First-principles data

Pt2CuAl in Pmmm was studied in LDA, where its ΔEf equals -0.70 eV atom⁻¹.
Mn3GaO6 in Ia-3 was studied in r²SCAN, where its ΔEf equals -2.08 eV atom⁻¹.